Simulation summary

| Formula | Symmetry | Theory | avg. distance from In to its 15 NNs [Å] |
|---|---|---|---|
| Al3InCu2 | Fmm2 | DFT (r2SCAN) | 3.007 |